Calculated properties

r²SCAN gives Mg2ZrRh4Ge [P4/mmm] a volume of the conventional unit cell of 119.8 Å³ and a number of formula units Z of 1. HSE gives SrCa2LaNi [P4/mmm] a volume of the conventional unit cell of 184.6 Å³ and a number of formula units Z of 1. MACE-MPA-0 (machine-learned potential) gives CaNiGe2 [Cmcm] a volume of the conventional unit cell (Z = 4) of 300.6 Å³. r²SCAN gives β-Nb2C a volume of the conventional unit cell (Z = 3) of 126.4 Å³. PET-MAD-S 1.6 (machine-learned potential) gives Ag2SnBiTe4 [P2/m] a volume of the conventional unit cell of 232.1 Å³, a number of formula units Z of 1 and a volume per atom of 29.01 Å³. PET-OMat-S (machine-learned potential) gives hexagonal YPO4 a volume of the conventional unit cell of 260.7 Å³ and a number of atoms in the cell of 18. r2SCAN+rVV10 gives Li3ScBr6 [C2] a volume of the conventional unit cell (Z = 2) of 485.0 Å³. r²SCAN predicts that YInSe2 [R-3m] has a volume of the conventional unit cell (hexagonal axes, 12 atoms) of 343.3 Å³ and a volume per atom of 28.60 Å³. optB86b-vdW predicts that ZrP2Se6 [R3] has a volume of the conventional unit cell (hexagonal axes) of 729.0 Å³ and a number of atoms in the cell of 27. rev-vdW-DF2 gives 2H-WTe2 a volume of the conventional unit cell of 152.8 Å³ and a number of formula units Z of 2. GGA-PBEsol gives TiPd austenite a volume of the conventional unit cell of 30.77 Å³ and a number of formula units Z of 1. GGA-PBE gives Li4YNiSi3 [P4/nmm] a volume of the conventional unit cell of 281.3 Å³ and a number of atoms in the cell of 18. DFT-LDA predicts that KCsS [P6_3/mmc] has a volume of the conventional unit cell (6 atoms) of 185.6 Å³. GGA-PBEsol gives BaPd2P4 [I4/mmm] a volume of the conventional unit cell (14 atoms) of 271.9 Å³. r2SCAN+U gives LiFeF6 [P42nm] a volume of the conventional unit cell (16 atoms) of 183.5 Å³. PET-MAD-S 1.6 (machine-learned potential) predicts that Ba3Sn2GeF18 [R32] has a volume of the conventional unit cell (hexagonal axes, Z = 3) of 1242 Å³.